First-principles data

HISS gives cubic Y3GaO in Pm-3m, cubic a B_0 of 92 GPa.
r2SCAN meta-GGA predicts that cubic Mn3CrO6 in Ia-3, cubic has an enthalpy of formation of -2.19 eV atom⁻¹.